With DFT (r2SCAN), we obtain for HfTiNb6 in Cmmm (remark: metallic, and in good metals electrons carry most of the heat) a B/G of 5.04, a P-wave velocity VP of 4.65 km s⁻¹, a shear wave velocity of 1.84 km s⁻¹, an average speed of sound of 2.09 km s⁻¹, a Debye characteristic temperature of 236 K and a lower limit of lattice thermal conductivity of 0.67 W/m-K.